First-principles data

## Rb<sub>2</sub>VF<sub>6</sub> in I4/mmm
r2SCAN+U results
unit cell volume (Z = 2): 310.0 Å³

## rock-salt yttrium monoarsenide
DFT (PBE) results
unit cell volume: 197.3 Å³
number of formula units Z: 4

## Zr<sub>6</sub>TeSe<sub>5</sub> in P-62m
DFT (PBEsol) results
unit cell volume: 239.2 Å³
number of formula units Z: 1

## Nb<sub>6</sub>AlGa in Pm-3
DFT (r2SCAN) results
unit cell volume: 138.3 Å³
number of formula units Z: 1